formula & symmetry & case & theory & remark & result \\
\hline
tetragonal Mg$_{2}$ZrRh & P4mm & neutral Mg vacancy defect (12-fold site), relative to the pure elements, supercell of 32 atoms & DFT (PBEsol) & - & formation energy E$_{f}$ 1.4 eV \\
rhombohedral Fe$_{6}$Ga & R-3m & - & DFT-LDA & doubtful: it includes the strain energy of another functional's geometry & heat of formation 0.0 eV per atom \\
BaDy2S4 & Pnma & - & r2SCAN+rVV10 & - & S rms displacement from equilibrium along a, ⟨u_a²⟩^(1/2), at 298 K 0.092 angstrom; u$_{rms}$(S) along b at 298 K 0.084 angstrom; u$_{rms}$ of S along c at 298 K 0.091 angstrom \\
orthorhombic Ga$_{4}$AlP$_{2}$N$_{2}$Sb & Imm2 & - & r2SCAN+SOC & doubtful: it includes the strain energy of another functional's geometry & heat of formation -0.3 eV per atom \\
monoclinic VOF$_{2}$ & Cc & - & r2SCAN+U & - & G 49 GPa; modulus of elasticity in tension 99 GPa \\
monoclinic Sr$_{3}$NiScO$_{6}$ & C2/c & - & r2SCAN+U & - & avg. on-site spring constant k of Sr 129 N/m; avg. on-site spring constant k of Ni 366 N/m; avg. on-site spring constant k of Sc 271 N/m; avg. on-site spring constant k of O 151 N/m \\
monoclinic Pd$_{8}$SnAs$_{2}$ & C2/m & - & DFT (r2SCAN) & - & unscreened plasma energy of the conduction electrons 4.38 eV; lowest of the three principal unscreened plasma energies 3.94 eV; lowest plasmon energy 16.21 eV; plasmonic FOM (−Re ε/Im ε) at 633 nm 0.20; solar absorptance at zero transmittance 40 %; daylight transmittance of a 10 nm film 28 % \\
Se$_{54}$Ge$_{39}$Te$_{7}$ glass & - & - & r2SCAN+rVV10 & a learned potential made the glass; this method failed its lab check; its conductivities tend to be low & Allen–Feldman κ at 600 K 0.159 W/(m·K) \\
monoclinic Li$_{5}$CoO$_{4}$ & P2/c & - & DFT (r2SCAN) & - & heat of formation -1.8 eV per atom \\
trigonal W$_{3}$Te$_{4}$Se$_{2}$ & P3m1 & - & hybrid DFT (HSE06) & - & theoretical E$_{g}$ (direct) 0.68 eV; theoretical fundamental gap including spin–orbit effects 0.39 eV; theoretical minimum direct band gap with spin-orbit coupling 0.39 eV \\
P63/mmc Ta2AlC(0001) on F-43m GaSb(110) & - & - & r2SCAN+rVV10 & this method failed a lab check: work of separation & ideal work of separation 2.72 J m⁻² \\
hexagonal LaNi$_{2}$Ag$_{3}$ & P6/mmm & - & DFT (r2SCAN) & - & optical reflectivity R at 450 nm 57 %; optical reflectivity R at 550 nm 59 %; optical reflectivity R at 633 nm 63 %; optical reflectivity R at 650 nm 62 % \\
tetragonal Sr$_{2}$CoN$_{2}$ & I4/mmm & - & r2SCAN shifted to the HSE06 gap & - & theoretical blueshift of the absorption onset from the bandgap 0.39 eV; lowest photon energy with direct absorption coefficient α$_{dir}$ ≥ 10 μm⁻¹ 2.87 eV; direct optical absorption coefficient α at λ = 589 nm 0.00 per μm; limiting efficiency of a 0.5-micrometre-thick solar cell based on the direct absorption spectrum 9.0 % \\
monoclinic PtTe$_{5}$ & P2/m & - & r2SCAN+rVV10 & - & minimum platinum–tellurium bond distance d$_{min}$ 2.71 angstrom; d$_{NN}$(Te–Te) 2.85 angstrom \\
hexagonal SrGaSbO & P6$_{3}$mc & - & DFT (r2SCAN) & - & 11 component of the elastic stiffness tensor in Voigt notation 114 GPa; 12 component of the elastic stiffness tensor in Voigt notation 41.5 GPa; 13 component of the elastic stiffness tensor in Voigt notation 23.8 GPa; 33 component of the elastic stiffness tensor in Voigt notation 78.8 GPa; 44 component of the elastic stiffness tensor in Voigt notation 25.7 GPa \\
monoclinic Rb$_{2}$OsBr$_{4}$F$_{2}$ & C2/m & - & r2SCAN+rVV10 & - & net magnetization 0.0 μ_B/atom \\
hexagonal La$_{5}$Ir$_{19}$P$_{12}$ & P-62m & - & DFT (r2SCAN) & - & P 3p orbital occupancy per atom 3.4; P 3p-band center vs. E$_{F}$ (occupied states) -6.20 eV \\
3R-CuScO$_{2}$ & - & - & DFT (r2SCAN) & - & Fröhlich-model mass m* of valence-band holes 2.5 m_0; Frohlich mass (electron) 0.83 m_0 \\
orthorhombic Rb$_{2}$NaFeBr$_{6}$ & Immm & moments aligned in the same direction & DFT (r2SCAN) & - & largest atomic spin magnetic moment 3.929 μB \\
orthorhombic LiBaAcO$_{3}$ & Cmcm & - & DFT (r2SCAN) & - & DOS effective mass m$_{d}$* of the conduction band 0.65 m_0; effective conduction band density of states (300 K) 1.3e+19 cm⁻³; energy distance from the lowest conduction band to the next 0.67 eV; m$_{h}$ 2.7 m_0; valence-band density-of-states effective mass 6.5 m_0; valence-band effective DOS at 300 K 4.1e+20 cm⁻³ \\
orthorhombic ThGeO & Cmcm & (021)-oriented surface & RPBE & - & adsorption energy of intact NH$_{3}$ (RPBE) -0.69 eV \\
hexagonal MgAl$_{2}$B$_{6}$ & P6/mmm & (10-10)-oriented surface, d$_{slab}$ = 4.5 Å & DFT (r2SCAN) & - & surface energy σ 2.8 J m⁻² \\
Bi2(SeO3)2(SeO4) & C2/c & (110) surface, ending in O over half a plane of O and Se, from the bulk band edges & hybrid DFT (HSE06) & - & surface electron affinity 2.9 eV \\
Sc3VO6 & R-3 & - & AK13 & - & largest atomic spin magnetic moment 1.975 μB \\
orthorhombic Ga$_{5}$As$_{3}$S$_{3}$ & Pmm2 & - & r2SCAN+SOC & - & intrinsic S$_{aa}$(900 K) 64 μV K⁻¹; undoped thermopower at 900 K with ∇T along b -848 μV K⁻¹; intrinsic c-axis thermopower at 900 K -466 μV K⁻¹ \\
tetragonal MgPt$_{2}$Ga & I4/mmm & - & DFT (r2SCAN) & metallic, and in good metals electrons carry most of the heat & Wiedemann–Franz electronic thermal conductivity at 300 K 130 W/(m·K); Pugh's ratio B/G 2.60; P-wave velocity V$_{P}$ 4.38 km/s; sound velocity v$_{T}$ (shear mode) 2.21 km/s; average elastic wave velocity v$_{m}$ 2.48 km/s; θ$_{Debye}$ 300 K; κ$_{L}$,min 0.81 W/(m·K) \\
monoclinic HfVSi$_{2}$O$_{7}$ & C2 & - & r2SCAN+U & - & antiferromagnetic transition temperature 3.2 K; T$_{ord}$ (mean field) 4.6 K; Weiss temperature θ$_{W}$ -2.5 K; bandwidth of the spin-wave dispersion 1.0 meV; maximum magnon velocity v$_{max}$ 0.44 km/s; minimum spin-wave velocity 0.18 km/s \\
trigonal SrCu$_{2}$GeS$_{4}$ & P3$_{2}$21 & antisite Ge on the Cu sublattice, growth conditions giving the lowest defect formation energy & r2SCAN with HSE06 band edges & - & charge-state +3 formation energy (E$_{F}$ at the VB maximum) 0.56 eV; charge-state +1 formation energy (E$_{F}$ at the VB maximum) 0.32 eV; charge-state 0 formation energy (E$_{F}$ at the VB maximum) 2.05 eV; charge-state -2 formation energy (E$_{F}$ at the VB maximum) 5.26 eV; charge-state -3 formation energy (E$_{F}$ at the VB maximum) 7.90 eV \\
tetragonal Ga$_{2}$TeSe$_{4}$ & I4/m & - & r2SCAN+rVV10 & - & vibrational free energy at 50 K 26 meV atom⁻¹; vibrational free energy at 100 K 21 meV atom⁻¹; vibrational free energy at 200 K -2 meV atom⁻¹; vibrational free energy at 298 K -36 meV atom⁻¹; vibrational free energy at 600 K -183 meV atom⁻¹; vibrational free energy at 1000 K -439 meV atom⁻¹ \\
tetragonal Zr$_{5}$Co$_{2}$Cu & I4/mcm & - & DFT (r2SCAN) & - & net magnetization 0.0 μ_B/atom \\
tetragonal CaCuGe$_{3}$ & I4mm & - & DFT (r2SCAN) & - & interband ε$_{2}$ at 3 eV 21; interband ε$_{2}$ at 5 eV 7.0 \\
Na2Cu2ZrTe4 & C2/m & - & DFT (PBEsol) & - & lowest optical-branch frequency at the BZ center (negative for an imaginary mode) 28.54 cm-1 \\